{"compound": "BaSrHfPbO6", "space_group": "F-43m", "method": "PBEsol", "volume of the unit cell [Å³]": 586.2, "number of formula units Z": 4}
{"compound": "Cs2MgU2Se6", "space_group": "C2/m", "method": "r2SCAN+rVV10", "conventional cell volume [Å³]": 744.5, "number of formula units Z": 2}
{"compound": "NbPt2", "space_group": "Immm", "method": "r2SCAN+D3(BJ)+SOC", "unit cell volume (Z = 2) [Å³]": 93.43}
{"compound": "ZrCl2", "space_group": "C2/m", "method": "r2SCAN+D4", "volume of the unit cell [Å³]": 809.6, "number of atoms in the cell": 36}
{"compound": "Ni4MnFe3", "space_group": "I4/mmm", "method": "PBE", "conventional cell volume (Z = 2) [Å³]": 184.3}
{"compound": "CsNi20N4", "space_group": "Cmmm", "method": "r²SCAN", "unit cell volume [Å³]": 652.5, "number of atoms in the cell": 50}
{"compound": "ScRuGe2", "space_group": "Fm-3m", "method": "revPBE", "volume of the unit cell (16 atoms) [Å³]": 265.2}
{"compound": "MoV2N", "space_group": "P4/nmm", "method": "PBEsol", "volume of the unit cell (Z = 2) [Å³]": 91.04}